Formula; Space group; System; Method; Remark; Work function [eV]
BeSe (beryllium selenide); -; Se-site As (AsSe) in a sheet, 5.56% As doping; TASK; doubtful; 5.78
RhPdB; Fdd2; (010) surface; r²SCAN; -; 5.20
tetragonal Ba₅SiI₄; I4/m; (110) surface plane; r²SCAN; -; 1.62
Ni5Sb2; C2/m; (100) surface, ending in 2 Ni over NiSb, NiSb, 2 Ni and 2 Ni; r²SCAN; -; 4.38
tetragonal BaMg₂Si₂ (barium magnesium silicide); I4/mmm; (101) surface plane, outermost layer a half-occupied layer of Ba, subsurface Mg; r²SCAN; -; 1.93
CaMg₅Sn₆ intermetallic; -; (010)-oriented slab, film thickness ca. 14 Å, Miller indices {110} referred to the underlying tetragonal lattice; WC; -; 3.84
monoclinic Sc₅As₂ (scandium arsenide); C2/c; (311) surface plane; r²SCAN; -; 3.55
tetragonal LaYGa₂ intermetallic; P4/mmm; (110) surface plane, t_film = 5.1 Å; HSE06; -; 3.00
trigonal Ti₉O₂N₄; P-3c1; (10-10) surface plane, outermost layer Ti₃O₂, subsurface Ti₃N₂; r²SCAN; -; 3.40
orthorhombic Zr₃GaO (zirconium gallium oxide); Cmcm; (130) surface plane, outermost layer Ga, subsurface Zr; r²SCAN; -; 3.76
hexagonal TiMoN₂ (titanium molybdenum nitride); P6₃/mmc; (10-11) surface plane; r²SCAN; -; 3.37
tetragonal Ta₃Mo₃N₄ (tantalum molybdenum nitride); P4mm; (101) surface plane, outermost layer TaMo, subsurface 2 N; r²SCAN; -; 4.56
monoclinic Co₃Ni₈ intermetallic; C2/m; (010) surface plane; r²SCAN; -; 4.79
IrRhZn₄Si₂ (iridium rhodium zinc silicide); -; (11-20)-oriented slab, approximately 8 Å thick, with Co on the outermost Ir sites; r²SCAN; -; 4.87
orthorhombic Zr₂Zn₃ intermetallic; Cmcm; (001) surface plane, t_film = 6.3 Å; PBEsol; -; 4.21
tetragonal NbO₂ (niobium oxide); I4₁/a; (110) surface plane; r²SCAN; -; 3.87